Calculated properties

crystal & space group & method & remark & result \\
\hline
LiTaSeS & P6$_{3}$mc & r2SCAN & - & E_above_hull 8 meV atom⁻¹; cohesive energy per atom 5.04 eV atom⁻¹; calculated density 7.37 g/cm³; ΔE$_{f}$ with SOC -1.283 eV atom⁻¹ \\
Tl3AlBr6 & Cmc21 & r2SCAN+rVV10 & - & E_above_hull 50 meV atom⁻¹; cohesive energy per atom 3.03 eV atom⁻¹; calculated density 5.08 g/cm³; ΔE$_{f}$ with SOC -1.005 eV atom⁻¹ \\
C$_{12}$H$_{24}$N$_{3}$O$_{12}$Tb & R3 & r2SCAN+rVV10 & 4f levels left out & E_above_hull 89 meV atom⁻¹; calculated density 2.14 g/cm³ \\
C$_{2}$H$_{10}$CrN$_{2}$O$_{4}$ & P2$_{1}$2$_{1}$2$_{1}$ & r2SCAN+U+rVV10 & - & E_above_hull 198 meV atom⁻¹; calculated density 1.77 g/cm³ \\